Crystal; Space group; Method; Remark; Net moment [μB/formula unit]
FeRh₂; Cmmm; r2SCAN; -; 0.00
ZrMnSi; Pnma; r2SCAN; -; 0.00
RbMnZn₃F₉; P6̄c2; r2SCAN; another spin order may be lower; 5.00
K₉Ta₁₀O₃₀; P1̄; r2SCAN; -; 0.84
BaSrMo2O6; P4/mmm; PBEsol; -; 0.00
CaFeBi₂O₆; R3; HSE06; other calculations of this phase find no net moment; 2.0
Zr₃Te₄; P6₃/m; r2SCAN; -; 0.00
Nd₂Fe₃CoSi₄; P4/nmm; r2SCAN; "4f moments left out; the magnetic order is undecided"; 7.78
LaIn4; Imma; r2SCAN; -; 0.00
Mn₂HfZr₂S₈; C2/m; HSE06; another spin order may be lower; 10.00
MgRu₄Ga₁₁; P2/m; r2SCAN; -; 0.00
CsVWO₆; Imma; PBE+U; -; 0.00
Pb₃Hg₂S₅; Cmcm; r2SCAN; -; 0.00
MnPdTe; R3m; HSE06; -; 0.00
Pd₂Cd₃; Immm; r2SCAN+rVV10; -; 0.00
DyNi₂Ge₂; I4/mmm; PBEsol+SOC; other calculations of this phase find no net moment; 4.75
Ag₂(NO₃)Br; Pnma; r2SCAN; -; 0.00
MnHfN₂; P3m1; r2SCAN; -; 0.00
ScMn₂Ge₂; I4/mmm; r2SCAN; -; 0.00
Mn₁₃Ir₇; P4/m; r2SCAN; -; 11.66
Co₃RuAg₆Cu₆; Pm; HSE06; another spin order may be lower; 7.97
LuFe₂; Fd3̄m; r2SCAN+rVV10; -; 3.55
ThRu₂Ge₂; I4/mmm; r2SCAN; -; 0.00
FePdSb₄; P2/m; r2SCAN; -; 0.00